Computed values

Formula	Theory	Remark	Seebeck coefficient at 300 K [uV/K]
Ca70Mg30 glass (at.%)	r²SCAN	a learned potential made the glass; not converged	5.7